DFT results

anhydrous calcium sulfate (CaSO4) (No. 63) by r2SCAN+U, scaled to measurement => energy of Mn²⁺'s emission from r2SCAN+U 2.13 eV
Al2CaS2Se2 (No. 66) by r2SCAN+U, scaled to measurement => energy of Mn²⁺'s emission from r2SCAN+U 2.13 eV
Ca5Ga6O14 (No. 36) by r2SCAN+U, scaled to measurement => energy of Mn²⁺'s emission from r2SCAN+U 1.94 eV